First-principles data

At the PET-OMat-S (machine-learned potential) level, In2Al2N3Sb (space group Pm) (+1.5% biaxial strain in the (100) plane) shows an atomic volume of 17 Å³ per atom. At the PBEsol level, Na2SnBr4 (space group Cmmm) shows a computed electronic band gap of 2.5 eV. According to r2SCAN, Ba₂Bi₂OSe₄ (space group P4/mmm, no. 123) has a magnetic moment per atom of 0.0 μB/atom. At the r2SCAN level, the (100) facet of Ca₃Ge₂As₄ (space group P2₁/c, no. 14) (Ca (out of CaGe) termination above half a plane of As, As, Ge (out of CaGe) and 2 Ca, from the bulk band edges) shows a surface ionisation energy of 3.3 eV. According to HSE06, the Li_Mg defect in Mg₂TaN₃ (space group C2/m, no. 12) (Wyckoff position 2d (0, 0.5, 0.5)) has an ε(0/1−) − Ev of 0.00 eV and an Ec − ε(0/1−) of 2.13 eV. At the r2SCAN level, Sr₂In₂Al (space group C2/m, no. 12) shows a PDOS(EF) of strontium 4d orbitals per eV per atom of Sr of 0.36, a PDOS(EF) of indium 5s orbitals per eV per atom of In of 0.029, a PDOS(EF) of indium 5p orbitals per eV per atom of In of 0.49 and a PDOS(EF) of aluminum 3p orbitals per eV per atom of Al of 0.22. According to r2SCAN, the (001) facet of BeAs₂ (space group C2/c, no. 15) (BeAs termination above 2 As) has a shift of the outer Be atoms toward the vacuum, relative to the slab midplane of -0.39 Å and a shift of the outer As atoms toward the vacuum, relative to the slab midplane of 0.03 Å. According to HSE06 with independent particles, lanthanum cobaltite (LaCoO₃) (space group R3̄c, no. 167) (wavelength: 193) has an optical absorption coefficient at 193 nm (HSE06 bands) of 38.84 per μm and an ε∞ (HSE06-IPA) of 5.53. According to r2SCAN, VMo₂B₂ (space group P4/mbm, no. 127) has a unit-cell parameter a of 5.879 Å, a c-axis length of 3.120 Å, a mass density of 8.144 g/cm³ and an average nearest-neighbor distance ⟨dNN⟩ of 2.159 Å. At the r2SCAN+U shifted to the HSE06 gap level, Ni₂VBO₆ (space group Pnma, no. 62) shows a refractive index for 589 nm light polarised parallel to the a-axis of 2.33, a refractive index for 589 nm light polarised parallel to the b-axis of 2.60 and a nc(589 nm) of 2.51. According to r2SCAN, ZrC53 (space group F-43m) has a magnetic moment per atom of 0.0 μB/atom. According to r2SCAN+rVV10, Fr₂YCuCl₆ (space group Fm3̄m, no. 225) has a nearest-neighbour Cu–Cl distance of 2.55 Å, a nearest-neighbour Y–Cl distance of 2.64 Å and a nearest-neighbour Fr–Cl distance of 3.67 Å. According to r2SCAN, Sr₂PdPt₄Sb₃ (space group P4̄m2, no. 115) has a nearest-neighbour Pt–Sb distance of 2.57 Å, a nearest-neighbour Pd–Pt distance of 2.68 Å and a nearest-neighbour Sr–Pd distance of 3.45 Å. At the r2SCAN+rVV10 level, LiCuTe (space group F4̄3m, no. 216) shows a bulk modulus B0 of 61 GPa. According to r2SCAN with the coupling to phonons, Au2In3 (space group P-3m1) has a linear specific heat coefficient at the r2SCAN level of 7.20 mJ/(mol K²). At the r2SCAN level, KSbF₄ (space group Pmmn, no. 59) shows a frequency of the highest phonon mode of 573 1/cm and a highest LO phonon frequency at Γ of 569 1/cm.